Simulation summary

compound, space group, functional, remark, result
tetragonal Mo2RhCo, "I4/mmm, tetragonal", HSE06, -, unit cell volume (Z = 2) 107.2 Å³
tetragonal Sc2Ni2SnTe, "P-4m2, tetragonal", HSE06, -, unit cell volume (6 atoms) 112.5 Å³; volume per atom 18.75 Å³
Cu9In2Ge, P4/mmm, HSE06, -, unit cell volume (Z = 1) 165.2 Å³
trigonal V6MoTc2, "P-3m1, trigonal", r²SCAN, -, unit cell volume (9 atoms) 122.2 Å³; volume per atom 13.58 Å³
tetragonal CoNi6Al, "P4/mmm, tetragonal", r²SCAN, -, unit cell volume (Z = 1) 86.40 Å³
orthorhombic V2CrMoPt8, "Fmmm, orthorhombic", r2SCAN+rVV10, not the ground state; doubtful, unit cell volume 696.7 Å³; number of formula units Z 4
tetragonal Na2Rb2SSe, "P4mm, tetragonal", PBEsol, -, unit cell volume (6 atoms) 189.1 Å³; volume per atom 31.51 Å³
Ga4AlIn3Sb8, R3m, SevenNet-l3i5 (machine-learned potential), -, unit cell volume (hexagonal axes) 1557 Å³; number of atoms in the cell 48
cubic ZrNbOs2, "Fm-3m, cubic", r²SCAN, -, unit cell volume (16 atoms) 267.0 Å³; volume per atom 16.69 Å³
cubic Na2AuSn, "F-43m, cubic", LDA, -, unit cell volume (Z = 4) 319.1 Å³
cubic cesium silver bismuth chloride, -, HSE06, -, unit cell volume (40 atoms) 1293 Å³; volume per atom 32.33 Å³
tetragonal Li2Mn4GeSbN2, "P4/mmm, tetragonal", r²SCAN, -, unit cell volume (10 atoms) 130.7 Å³
Ru4GeP, P4mm, PET-OMat-S (machine-learned potential), -, unit cell volume (Z = 1) 85.80 Å³
diamond-cubic Ge, Fd-3m, PET-MAD-S 1.6 (machine-learned potential), -, unit cell volume 184.1 Å³; number of atoms in the cell 8
CuAu-ordered copper indium sulfide, "P-4m2, tetragonal", PET-OMAD-S (machine-learned potential), -, unit cell volume 83.09 Å³; number of formula units Z 1
L12-ordered Fe3Pt, -, PBEsol, -, unit cell volume 49.29 Å³; number of atoms in the cell 4
cubic MgRuCuSn, "F-43m, cubic", r²SCAN, -, unit cell volume (16 atoms) 249.6 Å³
rhombohedral Al5PAsSb3, "R3m, rhombohedral", MACE-MPA-0 (machine-learned potential), -, "unit cell volume (hexagonal axes, 30 atoms) 791.9 Å³; volume per atom 26.40 Å³"
vacancy-ordered double perovskite rubidium hexaiodoplatinate, -, r²SCAN, -, unit cell volume 1472 Å³; number of atoms in the cell 36; volume per atom 40.88 Å³
Be3Cd4SeTe6, Cm, PBE+D3, -, unit cell volume 785.2 Å³; number of atoms in the cell 28
trigonal TaPtS3Se, "P3m1, trigonal", r2SCAN+rVV10, -, unit cell volume 120.7 Å³; number of atoms in the cell 6
trigonal Se, P3221, PET-MAD-S 1.6+D3(BJ) (machine-learned potential), doubtful: it relaxed to a cell whose proportions differ from the given one's by over 8%, unit cell volume (3 atoms) 82.72 Å³; volume per atom 27.57 Å³
rhombohedral Pb3Si3WO12, "R3, rhombohedral", CHGNet 0.3.0 (machine-learned potential), -, "unit cell volume (hexagonal axes, 57 atoms) 977.4 Å³"
orthorhombic Cd4ZnSSe4, "Imm2, orthorhombic", PBEsol, -, unit cell volume 526.0 Å³; number of formula units Z 2; volume per atom 26.30 Å³